First-principles data

At the r²SCAN level, PdCoSc2C (P4/mmm) shows a density of states at the Fermi energy of 0.52 per eV per atom.
According to HSE06, GeIr2Se5 (P2/m) has a calculated bandgap energy of 1.3 eV.
According to r2SCAN+rVV10, HgGeSe (Pmn21) has a conduction-band density-of-states effective mass of 0.64 m0, a NC (300 K) of 1.3e+19 per cm³, a spacing of the two lowest CBs of 0.00 eV, a mh* of 0.53 m0, a hole density-of-states effective mass of 1.6 m0 and a NV (300 K) of 5.2e+19 per cm³.
At the HSE06 + SOC level, n-type carriers in AuSbTe (C2/c) shows a Seebeck coefficient S at T = 600 K and doping concentration 1e+18 cm⁻³ of -135 uV/K, a Seebeck coefficient S at T = 600 K and doping concentration 1e+19 cm⁻³ of -332 uV/K, a Seebeck coefficient S at T = 600 K and doping concentration 1e+20 cm⁻³ of -194 uV/K and a Seebeck coefficient S at T = 600 K and doping concentration 1e+21 cm⁻³ of -58 uV/K.
According to AM05, chalcopyrite CuInSe2 (I-42d) has an E_form of -0.4 eV per atom. Measurements on CuInSe2 (I-42d) find a formation enthalpy of -200 kJ/mol.
At the r²SCAN level, Be4TeO7 (F-43m) (remark: signs depend on the cell's orientation) shows a purely electronic Pockels coefficient r41 of 0.04 pm/V.
At the HSE06 level, Li2FeF5 (Cmcm) shows a calculated min. direct gap of 5.10 eV.
According to r2SCAN+rVV10, La7PS5 (Cmcm) has a product of resistivity and electron mean free path along the least favourable axis of 51.7 ×10⁻¹⁶ Ω m².
According to r2SCAN+rVV10, V_Te⁰ in CdMgTe2 (R3m) (site 3a at 0 0 0.88, Te-rich) has a formation energy before relaxation of 3.98 eV and a change in net magnetic moment of 0.0 μ_B.
At the r²SCAN level, AlInMg5 (P4/mmm) shows a L* of 91, an a* value of -1, a color parameter b* of -1 and a CIELAB chroma C* of 1.
At the r²SCAN level, Ga4NiGd (Cmcm) shows a Bader partial charge averaged over Gd sites of 1.46 e, a Bader partial charge averaged over Ni sites of -0.74 e and a Bader partial charge averaged over Ga sites of -0.18 e.
At the r²SCAN level, GaZnAu2Sc4 (R-3m) shows a Fermi-level DOS projected onto Sc 3d orbitals (per eV per Sc atom) of 0.83, a Fermi-level DOS projected onto Au 5d orbitals (per eV per Au atom) of 0.15, a Fermi-level DOS projected onto Zn 3d orbitals (per eV per Zn atom) of 0.009, a Fermi-level DOS projected onto Ga 4s orbitals (per eV per Ga atom) of 0.018 and a Fermi-level DOS projected onto Ga 4p orbitals (per eV per Ga atom) of 0.48.